Computed values

ordered Mg0.75Hg0.25S (space group P-4m2, #115) by r²SCAN => bulk modulus B 59 GPa
Zr2CI2 (space group P-3m1, #164) by r2SCAN+rVV10 => shear modulus 34 GPa, modulus of elasticity 85 GPa
strontium calcium sulfide (SrCa5S6) (space group C2/m, #12) by r²SCAN => maximum phonon wavenumber 341 cm^-1, maximum ωLO(Γ) 341 cm^-1, phonon band center 193 cm^-1, Debye temperature from the mean phonon frequency 370 K, largest phonon band gap 0 cm^-1, energy of zero-point lattice vibrations 35.9 meV atom⁻¹
In3SbSe6 (space group P21/m, #11) by r2SCAN+rVV10 => crystallographic density Dx 6.05 g/cm³
Pd-Cu-Zn compound PdCu3Zn4 (space group I4/mmm, #139) by r²SCAN => EFG Vzz (Pd) 1.63 ×10²¹ V/m², palladium electric field gradient (EFG) asymmetry parameter 0.00, size of the Pd NMR quadrupolar coupling CQ 26.0 MHz, highest nuclear quadrupole resonance frequency of palladium 7.81 MHz, EFG Vzz (Zn) 1.52 ×10²¹ V/m², zinc electric field gradient (EFG) asymmetry parameter 0.20
P63/mmc GaSe(0001) on P63mc ZnS(0001)A [4H polytype] by r2SCAN+rVV10 with HSE06 band edges => hole barrier from GaSe into ZnS 1.46 eV, electron barrier from ZnS into GaSe -0.19 eV
Y2Co3RuSi2Ge2 (space group Pm, #6), 2 + 2 superlattice by PBEsol => density of states within about 0.4 eV of the Fermi energy 0.617 states/eV per atom, spin polarisation of the electronic states near the Fermi level 6.10 %
cesium silver selenide (Cs2Ag2Se3) (space group C2/c, #15) by r2SCAN+rVV10 => ΔE_hull 58 meV atom⁻¹, energy of cohesion 3.00 eV atom⁻¹, crystallographic density Dx 5.47 g/cm³
BaSiO3 (space group C2/c), holes by r2SCAN + spin-orbit coupling (remark: The holes are so heavy that they may hop rather than move in bands, which the calculation assumes) => thermopower at 300 K for a doping level of 1e+18 cm⁻³ 725 μV/K, thermopower at 300 K for a doping level of 1e+19 cm⁻³ 526 μV/K, thermopower at 300 K for a doping level of 1e+20 cm⁻³ 327 μV/K
TiTa(PO4)3 (space group R3c, #161) by r²SCAN => high-frequency dielectric constant ε∞ 3.33, ionic contribution to the dielectric constant 8.20, index of refraction 1.83, Δn 0.041, sub-bandgap reflectance 0.085, electronic polarisability 24.7 Å³ per formula unit
Ba2InPO6 (space group Fm-3m, #225) by HSE06 => cell parameter a 7.880 angstrom, crystallographic density Dx 7.011 g/cm³, ⟨dNN⟩ 2.003 angstrom, distance from barium to the closest atom in its first coordination shell 2.795 angstrom, longest Ba–neighbour distance in the first coordination sphere 2.795 angstrom
BaPd2Si (space group Pmmn) by r²SCAN => imaginary part of the interband dielectric function at 0.5 eV 9.8, imaginary part of the interband dielectric function at 0.75 eV 27, imaginary part of the interband dielectric function at 1 eV 23, imaginary part of the interband dielectric function at 1.25 eV 19, imaginary part of the interband dielectric function at 1.5 eV 19, imaginary part of the interband dielectric function at 2 eV 11
Zr-Ti-Nb compound Zr2TiNb (space group Fm-3m, #225) by r²SCAN => Zr local moment 0.17 Bohr magnetons, Ti local moment 1.42 Bohr magnetons, Nb local moment -1.23 Bohr magnetons
ZrHg3 (space group Pm-3m) by r²SCAN => R at λ = 450 nm 54 %, R at λ = 550 nm 59 %, R at λ = 633 nm 57 %, R at λ = 650 nm 58 %
Cr2O2ClF (space group Pmm2) by r2SCAN+U+rVV10 => energy separation between the spin-up and spin-down valence band maxima 1.41 eV, opposite-spin conduction band edge above the CBM 0.68 eV
titanium gallium phosphide (Ti6Ga2P) (space group P-62m, #189) by HSE06 (remark: doubtful: it includes the strain energy of another functional's geometry) => ΔEf -0.7 eV atom⁻¹